First-principles data

Mn3CoGa4 [P4/mmm] was studied in r2SCAN (remark: doubtful; another spin order may be lower), where its total magnetic moment equals 9.20 μB/formula unit.
V3RhSi2Ge [Pnma] was studied in PBE, where its total magnetic moment equals 0.00 μB/formula unit.